First-principles data

r2SCAN+rVV10 predicts that Ag5Se2Te (I4/mmm, no. 139) has a DOS at EF of 0.51 per eV per atom. r2SCAN+U gives Mg2CoV2O8 (Cmce) a calculated Eg (direct) of 2.79 eV. r²SCAN predicts that AgScSeS (R3m) has an elastic constant C11 of 102 GPa, an elastic constant C12 of 41.5 GPa, an elastic constant C13 of 52.3 GPa, an elastic constant C33 of 135 GPa, an elastic constant C44 of 10.9 GPa and an elastic constant C14 of -4.8 GPa. r2SCAN+rVV10 gives Tl2CeMgSe4 (thallium cerium magnesium selenide) (P2/m, no. 10) a CBM effective mass of 32.00 m₀. r²SCAN predicts that Pt (P63/mmc, no. 194) has a DOS at EF of 1.73 per eV per atom. r²SCAN gives VNi2Si3 (vanadium nickel silicide) (Fmmm, no. 69) a density of states within about 0.4 eV of the Fermi energy of 0.339 states/eV per atom, a spin polarization near EF of 17.28 %, a maximum local spin moment of 0.803 μB and an energy relative to the P-4m2 ordering of 40.69 meV per atom. r2SCAN+U predicts that BH2MnO6P (P3221, no. 154) has a main component Vzz of the EFG tensor at B of -0.35 ×10²¹ V/m², a η of the EFG at B of 0.83, an absolute value of eQV_zz/h at the boron nucleus of 0.346 MHz, a maximum boron nuclear quadrupole resonance (NQR) frequency of 0.192 MHz, a main component Vzz of the EFG tensor at P of -2.13 ×10²¹ V/m² and a η of the EFG at P of 0.58. r2SCAN+rVV10 predicts that C7H7LaN2O8 (P-1, no. 2) has a calculated bandgap of 3.15 eV. r²SCAN gives the Sc-Mg-Rh compound Sc6MgRh5 (Immm, no. 71) an average atomic basin volume of scandium from Bader analysis of 10.8 Å3, an average atomic basin volume of magnesium from Bader analysis of 7.0 Å3 and an average atomic basin volume of rhodium from Bader analysis of 27.0 Å3. N12 gives an AsCa2NZn(010) slab (P21/m, no. 11) (d_slab = 7.6 Å) a calculated minimum direct band gap of 1.003 eV. r2SCAN with spin–orbit coupling gives p-type conduction in CdCu2SSe3Sn (Cm, no. 8) (remark: The undoped crystal's own electrons and holes change the coefficient by 10 μV/K or more up to 10¹⁹ per cm³ at 300 K, up to 10²⁰ at 600 K and up to 10²⁰ at 900 K, and the second set's often at heavier doping and lower temperature too. Those values, of which some even have their sign reversed, hang on the gap, and on giving electrons and holes the same relaxation time. r2SCAN usually makes a gap too narrow. HSE06 gives these bands a gap of 0.71 eV) a Seebeck coefficient (1e+18 cm⁻³ doping, 900 K) of -51 μV/K, a Seebeck coefficient (1e+19 cm⁻³ doping, 900 K) of -13 μV/K, a Seebeck coefficient (1e+20 cm⁻³ doping, 900 K) of 231 μV/K and a Seebeck coefficient (1e+21 cm⁻³ doping, 900 K) of 159 μV/K. r2SCAN+rVV10 gives Y4Te7 (yttrium telluride) (P-42m, no. 111) a ρλ along the worst axis of 611 ×10⁻¹⁶ Ω m². r²SCAN predicts that ordered Cd0.2Zn0.8Se0.8Te0.2 (R3m, no. 160) ((11-20)-plane biaxial strain: +0.8%) has an ε⊥ (normal to the (11-20) plane) of -0.607 %. r2SCAN+rVV10 gives Ga2GeSe (I-42d, no. 122) a mass per unit volume of 5.15 g/cc, an energy above the convex hull of competing phases of -2 meV per atom and an E_coh per atom of 3.54 eV per atom. r²SCAN gives CoRuO4 (cobalt ruthenium oxide) (Cmmm, no. 65) a largest atom-resolved magnetic moment of 0.36 μB, a saturation magnetisation μ_0M_s of 0.00 T, a magnitude of the spin polarisation P at the Fermi energy of 0.00 % and a min(E_non-FM) − EFM of -14 meV per magnetic atom. r2SCAN+U shifted to the HSE06 gap gives CrMgO6Si2 (Pbca, no. 61) a refractive index in the long-wavelength limit of 1.68, an ε_inf of 2.81, a 589 nm refractive index of 1.69, an optical birefringence (λ → ∞) of 0.020, a birefringence at a wavelength of 589 nm of 0.022 and a constringence of 62.